Calculated properties

According to r2SCAN+rVV10, LaRb4Te8U3 in R-3m has a mean electron effective mass of 0.48 m_e. At the r²SCAN level, KNaSe4Yb2 in P-6m2 (superlattice with 1/1 periodicity) shows a mean electron effective mass of 0.52 m_e. At the r2SCAN+rVV10 level, Sn2O3 in C2/m shows a mean electron effective mass of 0.37 m_e. According to r2SCAN+rVV10, RbAt in Fm-3m has a mean electron effective mass of 0.29 m_e. At the r²SCAN level, AgKO8S2 in P-1 shows a mean electron effective mass of 11.00 m_e. According to rev-vdW-DF2, Hf2SSe7Sn2 in P3m1 has a mean electron effective mass of 0.42 m_e. At the r2SCAN+rVV10 level, C6H6N2O3 in P-1 shows a mean electron effective mass of 4.50 m_e. According to r2SCAN+rVV10, C8H20Ga2O2 in P-1 has a mean electron effective mass of 0.77 m_e. According to r2SCAN+rVV10, BiRb3Sc2Se6 in C2/m has a mean electron effective mass of 1.50 m_e. At the r²SCAN level, C4Ga4Si in P63mc shows a mean electron effective mass of 0.29 m_e. At the r2SCAN+rVV10 level, C16H17IN2O3 in P-1 shows a mean electron effective mass of 5.40 m_e. At the rVV10 level, C22H24S2 in P-1 (at 1 gigapascals) (remark: doubtful) shows a mean electron effective mass of 5.47 m_e. According to vdW-DF3-opt2, Ga2HfO5 in Cmcm has a mean electron effective mass of 0.35 m_e. At the r2SCAN+rVV10 level, Cl10Rb4Sn3 in I4/mmm shows a mean electron effective mass of 0.32 m_e. At the r2SCAN+U level, CrLi4MoO6 in C2 shows a mean electron effective mass of 6.80 m_e. At the r2SCAN+rVV10 level, C22H20B2F8N4 in P-1 shows a mean electron effective mass of 2.20 m_e. At the r2SCAN+rVV10 level, C10H15Cl2N3Zn in P-1 shows a mean electron effective mass of 6.50 m_e. At the r2SCAN+rVV10 level, Cs2Gd6N2Te7 in C2/m shows a mean electron effective mass of 0.54 m_e. According to r2SCAN+rVV10, C5H8N4O2 in Pca21 has a mean electron effective mass of 13.00 m_e. According to GLLB-SC, Cl2HY in P63/mmc (uniaxial [1-100] strain of +1%, laterally clamped) has a mean electron effective mass of 1.46 m_e.